Calculations on V(110) in contact with baddeleyite-type ZrO2(001) with r2SCAN+rVV10 (remark: this method failed a lab check: a work of adhesion's change between two substrates) yield a W_sep of 2.91 J/m2, a work of adhesion (capped at twice the metal surface energy) of 2.91 J/m2 and a contact angle θ of 90 °.
With r2SCAN+rVV10, we obtain for a hexagonal Zn(0001)/hexagonal Ru(0001) stack a W_sep of 4.09 J/m2, a shortest nearest-neighbour distance across the interface of 2.66 Å and a contact potential V_c of -0.721 eV.
With r2SCAN+rVV10, we obtain for a cubic Ca2Ta2O7(110)/rhombohedral GeTe(11-20) stack, coincidence cell 2 a W_sep of 0.404 J/m2, a shortest nearest-neighbour distance across the interface of 1.91 Å and an interface dipole potential of -0.903 eV.
With r2SCAN+rVV10, we obtain for a tetragonal Fe2B(001)/tetragonal Ba3SiO5(001) stack (remark: this method failed a lab check: work of separation) a W_sep of 1.63 J/m2.
Calculations on a tetragonal RuO2(100)/cubic BeTe(110) stack with r2SCAN+rVV10 (remark: this method failed a lab check: work of separation) yield a W_sep of 1.62 J/m2.
With r2SCAN+rVV10, we obtain for a cubic NaBr(100)/tetragonal BaS3(100) stack a W_sep of 0.337 J/m2, a shortest nearest-neighbour distance across the interface of 2.70 Å and an interface dipole potential of -0.444 eV.
Calculations on a hexagonal InN(0001)A/rhombohedral GeSb2Te4(0001) stack with r2SCAN+rVV10 yield a W_sep of 1.06 J/m2 and a shortest nearest-neighbour distance across the interface of 2.03 Å.
With r2SCAN+rVV10, we obtain for Fd-3m Ge(110) on I-42d CuInS2(101), fit 2 a W_sep of 1.17 J/m2, a shortest nearest-neighbour distance across the interface of 2.31 Å and an interface dipole potential of -0.427 eV.
With r2SCAN+rVV10, we obtain for a tetragonal RuO2(110)/tetragonal WB(001) stack a W_sep of 2.85 J/m2, a shortest nearest-neighbour distance across the interface of 1.39 Å and a contact potential V_c of 0.78 eV.
With r2SCAN+rVV10, we obtain for Fm-3m Co2FeAl(100) on R-3m Sb(01-15) a W_sep of 2.21 J/m2, a shortest nearest-neighbour distance across the interface of 2.45 Å and a contact potential V_c of 0.04 eV.
With r2SCAN+rVV10, we obtain for a cubic TmIn3(110)/tetragonal CuInSe2(110) stack (remark: this method failed a lab check: work of separation) a W_sep of 1.33 J/m2.
With r2SCAN+rVV10, we obtain for a cubic Yb(111)/rhombohedral YOF(0001) stack (remark: this method failed a lab check: work of separation) a W_sep of 0.932 J/m2.
Calculations on a cubic Ta(110)/monoclinic TaAs2(20-1) stack, coincidence cell 2 with r2SCAN+rVV10 yield a W_sep of 4.22 J/m2, a shortest nearest-neighbour distance across the interface of 2.52 Å and a contact potential V_c of -0.201 eV.
With r2SCAN+rVV10, we obtain for a trigonal BaMg2As2(0001)/cubic SrTiO3(110) stack a W_sep of 0.919 J/m2, a shortest nearest-neighbour distance across the interface of 1.96 Å and an interface dipole potential of 0.0924 eV.
Calculations on a cubic Pd(100)/cubic BaSnO3(100) stack with r2SCAN+rVV10 (remark: this method failed a lab check: work of separation) yield a W_sep of 1.87 J/m2.
Calculations on Fm-3m NaI(110) on P3121 Se(10-10) with r2SCAN+rVV10 yield a W_sep of 0.193 J/m2, a shortest nearest-neighbour distance across the interface of 3.07 Å and an interface dipole potential of 0.0663 eV.
Calculations on Pnma BiCuS2(001) on I4/mmm SnF4(001) with r2SCAN+rVV10 yield a W_sep of 0.237 J/m2, a shortest nearest-neighbour distance across the interface of 2.97 Å and an interface dipole potential of -1.55 eV.
With r2SCAN+rVV10, we obtain for a cubic YPd3(111)/hexagonal Hf(0001) stack a W_sep of 3.86 J/m2, a shortest nearest-neighbour distance across the interface of 2.58 Å and a contact potential V_c of -0.482 eV.
Calculations on Al3Sc(111) in contact with GaPO4(01−12) with r2SCAN+rVV10 (remark: this method failed its lab check) yield a W_sep of 1.14 J/m2, a work of adhesion (capped at twice the metal surface energy) of 1.14 J/m2 and a contact angle θ of 104 °.
With r2SCAN+rVV10, we obtain for a cubic Li(110)/hexagonal ScB2(10-11) stack a W_sep of 1.86 J/m2, a shortest nearest-neighbour distance across the interface of 2.23 Å and a contact potential V_c of -0.552 eV.
With r2SCAN+rVV10, we obtain for a trigonal CaIr2P2(0001)/cubic BP(111)B stack a W_sep of 2.42 J/m2, a shortest nearest-neighbour distance across the interface of 2.21 Å and an interface dipole potential of -1.31 eV.
With r2SCAN+rVV10, we obtain for a tetragonal BaZrN2(001)/cubic Ge(110) stack, coincidence cell 2 a W_sep of 0.619 J/m2, a shortest nearest-neighbour distance across the interface of 3.60 Å and an interface dipole potential of -2.73 eV.
With r2SCAN+rVV10, we obtain for a cubic LiCl(100)/hexagonal MoTe2(0001) stack a W_sep of 0.229 J/m2, a shortest nearest-neighbour distance across the interface of 3.57 Å and an interface dipole potential of 0.0773 eV.
Calculations on a cubic PbTe(100)/orthorhombic Rb2P3(001) stack with r2SCAN+rVV10 yield a W_sep of 0.275 J/m2, a shortest nearest-neighbour distance across the interface of 3.71 Å and an interface dipole potential of 2.15 eV.
With r2SCAN+rVV10, we obtain for R-3m CuCrO2(01-12) on P-4m2 InGaP2(100) [zincblende (110)] a W_sep of 0.723 J/m2, a shortest nearest-neighbour distance across the interface of 2.27 Å and an interface dipole potential of -0.130 eV.
With r2SCAN+rVV10, we obtain for an orthorhombic PtSi(011)/orthorhombic AlInN2(110) [wurtzite (10-10)] stack (remark: this method failed a lab check: work of separation) a W_sep of 3.27 J/m2.
With r2SCAN+rVV10, we obtain for a cubic SrMg(100)/tetragonal Mo2N(001) stack a W_sep of 2.74 J/m2, a shortest nearest-neighbour distance across the interface of 2.85 Å and a contact potential V_c of -0.253 eV.
Calculations on a tetragonal ThOSe(001)/tetragonal InGaP2(001) [zincblende (100)] stack with r2SCAN+rVV10 yield a W_sep of 0.80 J/m2, a shortest nearest-neighbour distance across the interface of 2.69 Å and an interface dipole potential of 0.06 eV.
Calculations on Fm-3m DyH2(111) on R-3m Y2C(0001) with r2SCAN+rVV10 yield a W_sep of 1.70 J/m2, a shortest nearest-neighbour distance across the interface of 2.31 Å and a contact potential V_c of -1.01 eV.
Calculations on R-3m B6P(01-12) on P21/m V2O5(001) with r2SCAN+rVV10 yield a W_sep of 2.14 J/m2, a shortest nearest-neighbour distance across the interface of 1.36 Å and an interface dipole potential of -2.48 eV.
With r2SCAN+rVV10, we obtain for I4/mmm In(001) on Fm-3m BaS(100), fit 2 (remark: this method failed a lab check: work of separation) a W_sep of 0.554 J/m2.
With r2SCAN+rVV10, we obtain for a cubic HoTe(100)/cubic Al(100) stack, coincidence cell 4 a W_sep of 1.35 J/m2, a shortest nearest-neighbour distance across the interface of 2.95 Å and a contact potential V_c of -1.30 eV.